Calculated properties

GaIn<sub>5</sub>P<sub>2</sub>Sb<sub>4</sub> [Cm], neutral Cu at an interstitial site (Cu<sub>i</sub>), supercell size: 24 atoms
functional: r²SCAN
largest shift of a host atom: 0.204 Å